optB86b-vdW run on tetragonal Sn2Cu (I4/mcm) finished: cell volume V (Z = 4) = 252.3 Å³
DFT-PBEsol run on orthorhombic RePt5 (Cmmm) finished: cell volume V = 178.8 Å³, number of atoms in the cell = 12
DFT-HSE06 run on ThO2 (Fm-3m) finished: cell volume V = 173.9 Å³, number of atoms in the cell = 12
DFT-r2SCAN run on cubic AlV2O4 finished: cell volume V = 560.6 Å³, number of atoms in the cell = 56